1. perovskite TiGdO3: r²SCAN+U total magnetic moment per formula unit 6.0 μB